First-principles data

Task: estimate the PBE result for YHf4OsAu4 in #83.
Answer: mass per unit volume 14.88 g/cm³, ΔE vs. competing phases 84 meV per atom, atomisation energy per atom 5.60 eV per atom and D(EF) 0.78 per eV per atom

Q: What does r2SCAN+rVV10 give for SrInN in #129?
A: The enthalpy of formation is -0.65 eV per atom.

Q: What does r2SCAN give for Mg9Sc2O9N2 in #139?
A: The ΔE vs. competing phases is 40 meV per atom.

Q: What does r2SCAN give for LiMgZn3P3 in #8?
A: The maximum longitudinal piezoelectric stress coefficient e is 1.23 C/m2, the maximum longitudinal piezoelectric charge constant is 12.9 pC/N, the peak longitudinal piezo voltage constant g is 76.9 mV m/N, the highest shear piezoelectric constant d of any crystal cut is 22.2 pC/N, the hydrostatic piezoelectric charge coefficient is 1.0 pC/N and the largest squared coupling factor for thickness-extensional (TE) vibration of a plate is 7.4 %.

Task: estimate the B3LYP result for ZrSiC2 in #156.
Answer: computed minimum direct band gap 1.980 eV

Q: What does PBEsol give for BaSr3F8 in Pm-3m?
A: The mass per unit volume is 4.554 g/cm³, the average nearest-neighbour interatomic distance is 2.524 Å, the unit cell dimension a is 5.861 Å, the mean separation ⟨d⟩ between strontium and its 8 closest neighbors is 2.516 Å and the mean separation ⟨d⟩ between barium and its 8 closest neighbors is 2.606 Å.

Q: What does optB86b-vdW give for beta-SrCN2 in #166?
A: The magnetic moment per atom is 0.00 μ_B/atom.

Q: What does r2SCAN give for a NaCuTe(111) slab in #129?
A: The surface energy γ is 0.25 J/m^2.

Task: estimate the MACE-MPA-0 (machine-learned potential) result for Au2AgSn in P-6m2.
Answer: lowest optical phonon frequency at Γ (imaginary shown as negative) 63.93 1/cm

Task: estimate the r2SCAN+rVV10 result for LiHgI in Cmcm.
Answer: magnetic moment per atom 0.00 μ_B/atom

Q: What does PBEsol give for Ti2CO in R-3m?
A: The logarithmic average phonon frequency ω_log is 37.2 meV, the London penetration depth λL in the clean limit is 39 nm, the intrinsic coherence length ξ0 is 697 nm, the relative width of the superconducting gap distribution on the Fermi surface is 64 % and the electron–phonon coupling constant times mean square phonon energy is 804 meV².

Task: estimate the SevenNet-l3i5 (machine-learned potential) result for As replacing O (AsO) (site 3 of 5) in Mg2Zn3O5 in #160 (1 in 20).
Answer: energy of substitution 4.85 eV